## Li4ZnWN4 in Pmmn
DFT-r2SCAN results
magnetic moment: 0.00 μB/formula unit

## MgCuO2 in P-6m2
WC results
remark: doubtful
magnetic moment: 0.00 μB/formula unit

## Re3VS6Se2 in P3m1
rVV10 results
remark: another spin order may be lower
magnetic moment: 1.72 μB/formula unit

## Sr7MgTa32O88 in P312
DFT-r2SCAN results
magnetic moment: 0.00 μB/formula unit

## Zr2PCl2 in R-3m
r2SCAN+rVV10 results
magnetic moment: 0.00 μB/formula unit

## FeCoNi2Pt4 in I4/mmm
DFT-PBEsol results
remark: another spin order may be lower
magnetic moment: 7.96 μB/formula unit

## ZrTe4 in I41/a
DFT-r2SCAN results
magnetic moment: 0.00 μB/formula unit

## ScBP2 in I-42d
DFT-r2SCAN results
magnetic moment: 0.00 μB/formula unit